Simulation summary

LaCeTeF4 (R3m, rhombohedral)
functional: r2SCAN+U
unit cell volume (hexagonal axes): 375.5 Å³
number of atoms in the cell: 21

PtAu (P4/mmm, tetragonal)
functional: PET-OMAD-S (machine-learned potential)
unit cell volume: 31.76 Å³
number of atoms in the cell: 2

Al28Ta3O45 (P321, trigonal)
functional: r2SCAN
unit cell volume (76 atoms): 666.5 Å³

L12 NbCo3 (Pm-3m)
functional: r2SCAN+rVV10
unit cell volume (4 atoms): 46.34 Å³

Sr4Th3Sn2As8 (P-3m1, trigonal)
functional: HSEsol
unit cell volume: 478.9 Å³
number of formula units Z: 1
volume per atom: 28.17 Å³

AuInTe2 (Pccm, orthorhombic)
functional: HSE06+D3
unit cell volume: 268.4 Å³
number of formula units Z: 2

K2LiScH6 (Fm-3m)
functional: r2SCAN+rVV10
unit cell volume (Z = 4): 547.2 Å³

V4Si2CN (P-3m1, trigonal)
functional: r2SCAN+D3(BJ)-ATM
unit cell volume (8 atoms): 88.04 Å³
volume per atom: 11.00 Å³

ordered Hf0.5Ti0.5TaGe (I4mm, tetragonal)
functional: BEEF-vdW
unit cell volume (12 atoms): 215.7 Å³

Mg2ZnCd3SSe5 (P3m1, trigonal)
functional: r2SCAN+rVV10
unit cell volume (12 atoms): 312.4 Å³
volume per atom: 26.03 Å³

Fe (Fm-3m)
functional: PBE
remark: doubtful
unit cell volume (4 atoms): 41.47 Å³

GaIn3As4 (P2/m)
functional: HSE06
unit cell volume: 178.0 Å³
number of formula units Z: 1

MgLiBi (F-43m, cubic)
functional: PET-OMat-S (machine-learned potential)
unit cell volume: 281.7 Å³
number of atoms in the cell: 12

NdCoGe2 (Cmcm, orthorhombic)
functional: r2SCAN
unit cell volume (16 atoms): 294.6 Å³

Ca2MnNbO6 (P2_1/c, monoclinic)
functional: r2SCAN
unit cell volume (Z = 2): 232.2 Å³
volume per atom: 11.61 Å³

ZrAg5Sb (P4/mmm, tetragonal)
functional: PET-MAD-S 1.6 (machine-learned potential)
unit cell volume: 146.3 Å³
number of formula units Z: 1